Calculated properties

Compound & Space group & Case & Functional & Direction-averaged lattice thermal conductivity κ$_{lat}$ at room temperature from the HSE06 phonon BTE [W/mK] & Lattice thermal conductivity along the least conductive direction at room temperature (BTE, HSE06) [W/mK] & κ$_{L}$ anisotropy (max/min) at room temperature from the HSE06 phonon BTE & HSE06-BTE average phonon linewidth normalized by frequency at room temperature [%] & Proportion of lattice thermal conductivity due to interband phonon tunnelling at room temperature (Boltzmann transport, HSE06) [%] \\
\hline
KAl$_{2}$GeAs & P3m1 & temperature: 300 & Boltzmann equation in the hybrid HSE06 & 5.55 & 1.90 & 3.89 & 1.54 & 1.55 \\